r2SCAN+rVV10 gives Sc₃SbTe₂ (space group Immm, orthorhombic) a percent change in lattice parameter a per 1% change in volume of 0.34, an axial strain ε_b (%) at a volume strain of 1% of 0.30 and a percent change in lattice parameter c per 1% change in volume of 0.36.